DFT results

[r²SCAN] Sr3Pd4In7 [C2/m, #12]: g(EF) = 0.37 per eV per atom
[r²SCAN] La2GeN [Cmcm, #63]: g(EF) = 0.50 per eV per atom
[r²SCAN] WPd2Pt3 [P2/m, #10]: g(EF) = 0.75 per eV per atom
[r²SCAN] ScNbRu2 [P4/mmm, #123]: g(EF) = 0.24 per eV per atom
[r²SCAN] Y2RhIrB2N2 [P-4m2, #115]: g(EF) = 0.17 per eV per atom
[r²SCAN] Ca5Ni15B4 [P6_3/mmc, #194]: g(EF) = 0.38 per eV per atom
[r²SCAN] Mg6Rh2Ir [P-3m1, #164]: g(EF) = 0.32 per eV per atom
[r²SCAN] Ca2Rh3AuSn4 [P-4m2, #115]: g(EF) = 0.58 per eV per atom
[r²SCAN] RhNb3S6 [P-1]: g(EF) = 0.25 per eV per atom
[r²SCAN] Sr3Ag2Au4 [C2/m]: g(EF) = 0.31 per eV per atom
[r²SCAN] Yb2Au2Pb [P4/mbm, #127]: g(EF) = 0.81 per eV per atom
[r²SCAN] Ti6O [P-31m, #162]: g(EF) = 0.62 per eV per atom
[r²SCAN] RhZn2Al [I-4m2]: g(EF) = 0.31 per eV per atom
[r²SCAN] Ca5In6 [Immm]: g(EF) = 0.42 per eV per atom
[r2SCAN+rVV10] La5As4Te [Immm, #71]: g(EF) = 0.23 per eV per atom
[r²SCAN] NbFe3 [P6_3/mmc, #194]: g(EF) = 0.98 per eV per atom